Simulation summary

r2SCAN+D3(BJ) predicts that Ga2SeS in Cm has a volume of the unit cell of 737.3 Å³, a number of formula units Z of 8 and a volume per atom of 23.04 Å³. MACE-MPA-0 (machine-learned potential) predicts that ZrTiWN3 in P3m1 has a unit-cell volume of 64.41 Å³ and a number of atoms in the cell of 6.